{"compound": "tetragonal Hf2N2O", "space_group": "I4/mmm, no. 139", "method": "r2SCAN", "volume of the unit cell [Å³]": 171.5, "number of formula units Z": 2}
{"compound": "α-TiO", "space_group": "C2/m", "method": "SevenNet-l3i5 (machine-learned potential)", "volume of the conventional unit cell [Å³]": 217.6, "number of formula units Z": 10}
{"compound": "cubic CdIn2", "space_group": "Fm-3m, no. 225", "method": "PBEsol", "volume of the unit cell (12 atoms) [Å³]": 316.6}
{"compound": "trigonal ordered Ta0.5Nb0.5Mo2", "space_group": "P-3m1, no. 164", "method": "r2SCAN+SOC", "volume of the unit cell [Å³]": 97.89, "number of atoms in the cell": 6, "volume per atom [Å³]": 16.31}
{"compound": "α-dititanium trioxide", "method": "SCAN", "cell volume (hexagonal axes, 30 atoms) [Å³]": 307.8}
{"compound": "Ca3Mn2W2O12", "space_group": "P1", "method": "r2SCAN+U", "unit-cell volume (19 atoms) [Å³]": 225.9}
{"compound": "NaZn2", "space_group": "Fd-3m", "method": "LDA", "cell volume V [Å³]": 405.1, "number of atoms in the cell": 24}
{"compound": "WNBr3", "space_group": "P21/m", "method": "r2SCAN+rVV10", "cell volume [Å³]": 281.1, "number of atoms in the cell": 10}
{"compound": "tetragonal LiTiSi", "space_group": "P4/nmm, no. 129", "method": "r2SCAN", "unit cell volume (Z = 2) [Å³]": 89.28, "volume per atom [Å³]": 14.88}
{"compound": "Sn7Ge4Si", "space_group": "P3m1", "method": "PET-OMat-S (machine-learned potential)", "volume of the conventional unit cell (Z = 1) [Å³]": 370.1, "volume per atom [Å³]": 30.84}
{"compound": "mohite (dicopper tin trisulfide)", "method": "PBE", "volume of the unit cell (24 atoms) [Å³]": 496.7}
{"compound": "tetragonal CaAg2Zn9", "space_group": "I4_1/amd, no. 141", "method": "r2SCAN", "volume of the conventional unit cell (48 atoms) [Å³]": 783.8}
{"compound": "monoclinic Ba6NSe2I3", "space_group": "C2/m, no. 12", "method": "r2SCAN+rVV10", "cell volume V [Å³]": 869.5, "number of formula units Z": 2}
{"compound": "hexagonal Ti4CdC3", "space_group": "P6_3/mmc, no. 194", "method": "r2SCAN", "unit cell volume (16 atoms) [Å³]": 201.3, "volume per atom [Å³]": 12.58}
{"compound": "Mg2Ni2RhO6", "space_group": "C2/m", "method": "r2SCAN+U", "unit cell volume [Å³]": 220.0, "number of formula units Z": 2}
{"compound": "TiNbZn4", "space_group": "F-43m", "method": "HSE06", "unit cell volume [Å³]": 359.1, "number of formula units Z": 4}
{"compound": "fcc gold", "method": "PBEsol", "cell volume V (4 atoms) [Å³]": 67.90}
{"compound": "chalcopyrite LiInTe2", "space_group": "I-42d", "method": "r2SCAN", "volume of the conventional unit cell (Z = 4) [Å³]": 534.2, "volume per atom [Å³]": 33.39}
{"compound": "tetragonal CaPt2GaGe", "space_group": "I4mm, no. 107", "method": "LDA", "unit cell volume [Å³]": 177.5, "number of atoms in the cell": 10, "volume per atom [Å³]": 17.75}
{"compound": "rhombohedral Ba3Nb2O8", "space_group": "R-3, no. 148", "method": "r2SCAN", "unit cell volume (hexagonal axes) [Å³]": 680.9, "number of atoms in the cell": 39}
{"compound": "trigonal Li2Nb2Se3Te", "space_group": "P3m1, no. 156", "method": "r2SCAN", "unit-cell volume [Å³]": 155.0, "number of formula units Z": 1}
{"compound": "rhombohedral ScIn2AlN4", "space_group": "R3m, no. 160", "method": "MACE-MPA-0 (machine-learned potential)", "cell volume (hexagonal axes) [Å³]": 276.0, "number of atoms in the cell": 24, "volume per atom [Å³]": 11.50}
{"compound": "half-Heusler VNiSb", "method": "SevenNet-l3i5 (machine-learned potential)", "volume of the conventional unit cell [Å³]": 205.6, "number of formula units Z": 4}
{"compound": "monoclinic Ta2NbGe3Si3", "space_group": "C2, no. 5", "method": "PET-OMat-S (machine-learned potential)", "unit cell volume [Å³]": 280.4, "number of atoms in the cell": 18}